Simulation summary

* intermetallic Sc3Ir (Pnma, #62), 193Ir Mössbauer spectrum: r²SCAN Ir IS vs. Ir metal 2.87 mm/s
* Ba2MnSi2O7Cl (P4bm, #100): r2SCAN+U formation energy relative to the convex hull 0.0 meV/atom, crystal density 4.50 g/cm3
* rubidium lithium gadolinium iodide Rb2LiGdI6 (Fm-3m, #225): r2SCAN+rVV10 shifted to the HSE06 gap optical absorption edge at 10 μm⁻¹ (direct transitions only) 4.84 eV, direct absorption coefficient at 589 nm 0.00 per μm, ideal PCE at 0.5 μm absorber thickness (direct transitions only) 0.2 %
* Sr4SbBiO (I4mm, #107): PBEsol frequency of the lowest Γ-point optical mode (negative values denote imaginary frequencies) 57.49 cm⁻¹
* CuIrAsO6 (C2/c): r2SCAN+U avg. spin mag. moment per Cu (own + induced) 1.6 μ_B, avg. spin mag. moment per Ir (own + induced) 1.4 μ_B
* lanthanum yttrium ruthenium phosphide La3YRu8P8 (P4/mmm, #123): r²SCAN electric field gradient (EFG) Vzz at yttrium nuclei -3.97 ×10²¹ V/m², EFG asymmetry (Y) 0.00
* cubic PbSe(111) deposited on orthorhombic Ag3AsS4(010): r2SCAN+rVV10 with HSE06 band edges valence band offset (film relative to the substrate) 1.54 eV
* barium nickel silicide BaNiSi (Pnma, #62): r²SCAN single-crystal elastic constant C11 70.4 GPa, single-crystal elastic constant C12 16.0 GPa, single-crystal elastic constant C13 34.3 GPa, single-crystal elastic constant C22 167 GPa, single-crystal elastic constant C23 17.8 GPa, single-crystal elastic constant C33 78.6 GPa
* Cs2NiPdCoS4 (C2/m): r2SCAN0 net magnetization 0.11 Bohr magnetons per atom
* barium nickel ruthenium oxide BaNiRuO6 (C2, #5): r2SCAN+U electric field gradient (EFG) Vzz at barium nuclei -3.14 ×10²¹ V/m², EFG asymmetry (Ba) 0.09, magnitude of e²qQ/h at the Ba site 17.9 MHz, Ba NQR frequency ν_NQR (highest line) 8.97 MHz, electric field gradient (EFG) Vzz at nickel nuclei 4.65 ×10²¹ V/m², EFG asymmetry (Ni) 0.65
* calcium zinc phosphide Ca2ZnP2 (Cmc21, #36): r²SCAN shear modulus G 38.1 GPa, Young's modulus of elasticity 93.9 GPa, negative ratio of transverse to axial strain 0.23, crystal density 3.14 g/cm3, bulk modulus 57.3 GPa, universal anisotropy index A^U 0.44
* SrPdAuSi2 (I-4m2): vdW-DF2 frequency of the lowest Γ-point optical mode (negative values denote imaginary frequencies) 43.13 cm⁻¹
* β-barium orthotitanate, native oxygen interstitial (O_{i}): r2SCAN with HSE06 band edges (remark: further charges may be stable) ZPL energy for electron capture by the 0 charge state 3.17 eV, relaxation energy for electron capture in charge state 0 3.31 eV
* Sc4GeSe3 (Cmmm, #65): r²SCAN atomic volume 20.6 Å³/atom
* intermetallic Ti5In11 (P4mm, #99): PET-OMAD-S (machine-learned potential) stiffness matrix element C44 38.78 GPa, VRH Poisson's ratio 0.309, polycrystalline longitudinal elastic wave velocity vl 4.189 km s⁻¹, S-wave velocity of the polycrystalline material 2.203 km s⁻¹, Debye temperature from elastic constants 270.4 K
* intermetallic Mg3Cu2Ga4 (C2/m, #12): r²SCAN shortest Cu–Ga bond length 2.42 Å, shortest Mg–Cu bond length 2.81 Å